Calculated properties

| crystal | symmetry | theory | result |
|---|---|---|---|
| Hf2TiC3 | #164 | r2SCAN | optical reflectivity R at 450 nm 39 %; optical reflectivity R at 550 nm 44 %; optical reflectivity R at 633 nm 45 %; optical reflectivity R at 650 nm 46 % |
| Ba3Ge2P4 | #15 | r2SCAN+rVV10 | energy above the ground-state hull 5 meV atom⁻¹; E_coh 4.16 eV/atom; theoretical density 4.33 g cm⁻³ |